{"compound": "cubic Sc3Te", "space_group": "#221", "method": "PBE", "E_form [eV atom⁻¹]": -0.4}
{"compound": "orthorhombic ZrIrGe", "space_group": "#62", "method": "PBE", "ρ [g/cc]": 11.58, "energy above the lowest-energy combination of other phases [meV per atom]": -91, "E_coh per atom [eV atom⁻¹]": 6.64, "DOS at EF [per eV per atom]": 0.64}
{"compound": "monoclinic Li2Pb2O5", "space_group": "#11", "method": "PBE", "ρ [g/cc]": 6.73, "energy above the lowest-energy combination of other phases [meV per atom]": 16, "E_coh per atom [eV atom⁻¹]": 3.94}
{"compound": "hexagonal TaWCo6", "space_group": "#187", "method": "PBEsol", "room-temperature resistivity [μΩ·cm]": 15}
{"compound": "hexagonal NbTa2CN2", "space_group": "#187", "method": "PBEsol", "DOS within ~0.2 eV of EF [states/eV per atom]": 0.395, "G_VRH [GPa]": 217.8, "polycrystalline Young's modulus (Hill) [GPa]": 536.6, "C11 [GPa]": 606.9, "C12 [GPa]": 208.2, "C13 [GPa]": 137.3}
{"compound": "trigonal Mn3CrO8", "space_group": "#164", "method": "r2SCAN+rVV10", "volume per atom [A^3/atom]": 9}
{"compound": "cubic AuBiIn", "space_group": "#216", "method": "PET-OMat-S (machine-learned potential)", "volume per atom [A^3/atom]": 27}
{"compound": "cubic ZrMnCoPt", "space_group": "#216", "method": "r2SCAN", "site magnetic moment (max.) [Bohr magnetons]": 4.08, "volume magnetization μ0M [T]": 1.10, "absolute DOS spin polarization at EF [%]": 89, "min(E_non-FM) − EFM [meV per magnetic atom]": 101}